DFT-PBEsol gives Ni$_{5}$In$_{2}$Sn (space group I4/mmm) a volume of the unit cell (16 atoms) of 220.5 Å³.
DFT (r2SCAN) gives La3ZnAg2 (space group P-3m1) a volume of the unit cell (Z = 1) of 164.5 Å³.